scheelite-type WEuO4 | hybrid DFT (HSE06) | calculated Eg: 2.19 eV
Ga4ZnNi5 in No. 123 | DFT (r2SCAN) | R(450 nm): 41 % | R(550 nm): 42 % | R(633 nm): 45 % | R(650 nm): 47 %
β-Al0.5In0.5GaO3/β-AlIn0.5Ga0.5O3 on β-Al0.25In0.25Ga1.5O3(−201) | a dielectric-dependent hybrid with spin–orbit coupling | band offset CBM(second layer) − CBM(first layer): 0.194 eV | calculated bandgap of the first layer: 4.75 eV | calculated bandgap of the second layer: 5.14 eV
Sr3Al2As4 in C2/c | DFT (r2SCAN) | smallest first-neighbour distance of strontium: 3.073 Å | maximum distance from Sr to its first-shell neighbors: 3.998 Å
Li7N2I in No. 160 | DFT (r2SCAN) | formation energy relative to the convex hull: 1 meV atom⁻¹ | cohesive energy Ec: 2.84 eV atom⁻¹ | calculated density: 2.46 g/cc | formation energy with SOC: -0.649 eV atom⁻¹
Pd4SrAs3 in No. 123 | DFT (r2SCAN) | maximum ρλ over the transport axes: 15.1 ×10⁻¹⁶ Ω m²
NiCoLaP2 in No. 119 | r²SCAN with spin–orbit coupling | spin part of the magnetisation: 0.25 T
CoBa3C4 in No. 2 | PET-OMat-S (machine-learned potential) | volume per atom: 21.4 A^3/atom
Ca2ZrTiN4 in P2/m | r²SCAN shifted to the HSE06 gap | refractive index n for 589 nm light polarised almost normal to the a–b plane: 3.56 | n (λ = 589 nm, E at 6° to a): 3.83 | RI at 589 nm (along b): 3.83
Y4PSe2 in No. 166 | r²SCAN+rVV10 | magnetic moment per atom: 0.00 μB/atom
Al3InS4 in No. 186, (0001) biaxial strain, ε = +2% | r²SCAN+D3(BJ) | volume per atom: 23.3 A^3/atom
NiCo in No. 187 | DFT (r2SCAN) | elastic modulus c11: 380 GPa | elastic modulus c12: 182 GPa | elastic modulus c13: 125 GPa | elastic modulus c33: 409 GPa | elastic modulus c44: 84.8 GPa
MnWB in No. 62 | DFT (r2SCAN) | μ_0M_s: 0.70 T | degree of spin polarisation at the Fermi energy: 12 %
Al4CaSr in No. 44 | DFT (PBEsol) | shear modulus of elasticity: 34 GPa | Young's modulus (Y): 83 GPa
PtY2(0 0 1) surface in No. 62, outermost layer Y, subsurface Pt | DFT (r2SCAN) | surface formation energy: 1.03 J/m^2
CaAs2 in No. 11, temp. 300 K | DFT (r2SCAN) | median phonon group velocity (heat-carrying modes, κ_max direction): 1.8 km s⁻¹ | κ-weighted median phonon lifetime for transport along the most conductive direction: 5.3 ps